{"formula": "junction between β-Al1.5In0.5O3 and β-AlGaO3 on β-Ga2O3(010)", "xc": "a dielectric-dependent hybrid + SOC", "remark": "this method failed a lab check: barrier for holes", "valence band offset (β-Al1.5In0.5O3 relative to β-AlGaO3) [eV]": -0.233}
{"formula": "NaYZn2Te4", "sg": "P-3m1", "xc": "r²SCAN+rVV10", "mean atomic volume [Å^3/atom]": 29.9}
{"formula": "La3Cd on amorphous HfO2", "xc": "r2SCAN", "remark": "a learned potential made the glass; this method failed a lab check: effective work function on HfO₂", "WF_eff [eV]": 3.254}
{"formula": "Zr2CuSb3", "sg": "P-4m2", "xc": "r²SCAN+rVV10", "remark": "with most of the surface rearranged", "degree of elongation of the equilibrium particle shape": 1, "Wulff shape flatness": 1.25, "fraction of the Wulff shape covered by the predominant {hkl} family [%]": 35, "weighted surface energy γ̄ (Wulff shape) [J/m^2]": 1.12, "formation energy ΔE_f for a 5 nm crystallite [eV/atom]": -0.348, "degree of sphericity of the equilibrium crystal habit": 0.92}
{"formula": "Sr2GaGeP", "sg": "P21/m", "case": "CB electrons", "xc": "HSE06 + SOC", "Seebeck coefficient at 900 K and a carrier concentration of 1e+18 cm⁻³ [uV/K]": 75, "Seebeck coefficient at 900 K and a carrier concentration of 1e+19 cm⁻³ [uV/K]": -82, "Seebeck coefficient at 900 K and a carrier concentration of 1e+20 cm⁻³ [uV/K]": -270, "Seebeck coefficient at 900 K and a carrier concentration of 1e+21 cm⁻³ [uV/K]": -104}
{"formula": "C12H11ClO4S", "sg": "P-1", "xc": "r²SCAN+rVV10", "principal component of the electric field gradient at the sulfur site [×10²¹ V/m²]": -20.2, "EFG asymmetry (S)": 0.23, "magnitude of the S quadrupole coupling constant [MHz]": 33.9, "maximum sulfur nuclear quadrupole resonance (NQR) frequency [MHz]": 17.1, "principal component of the electric field gradient at the chlorine site [×10²¹ V/m²]": 34.7, "EFG asymmetry (Cl)": 0.10}
{"formula": "Ga2TaSbO8", "sg": "Cmmm", "case": "pressure: 12 GPa", "xc": "r²SCAN0", "calculated lowest direct bandgap [eV]": 4.939}
{"formula": "As2S3 (arsenic trisulfide)", "sg": "Pnma", "xc": "PET-OMat-S+D3(BJ) (machine-learned potential)", "softest optical mode frequency at q = 0 (negative if unstable) [cm-1]": 16.09}
{"formula": "CaF2 (calcium fluoride)", "sg": "Fm-3m", "case": "Hf_Ca, substitution level 1/8", "xc": "r²SCAN+D3(BJ)-ATM", "M_tot per cell [Bohr magnetons]": 2, "largest atomic spin magnetic moment [Bohr magnetons]": 0.984}
{"formula": "CaZn3Al4", "sg": "P4/mmm", "xc": "r2SCAN", "first-neighbor distance r(Zn–Zn) [Å]": 2.42, "shortest Zn–Al distance [Å]": 2.57, "shortest Ca–Zn distance [Å]": 3.20}
{"formula": "Fe3Te3O9(TeO3)", "sg": "P21/c", "xc": "r²SCAN+U shifted to the HSE06 gap", "refractive index n at 25° from [100] (λ = 589 nm)": 2.25, "refractive index n for 589 nm light polarised at 43° to the c axis": 2.39, "refractive index for 589 nm light polarised parallel to the b-axis": 2.46}
{"formula": "Ni5RhIn3Sn3", "sg": "Pmm2", "xc": "r2SCAN", "net spin moment [μB/atom]": 0.00}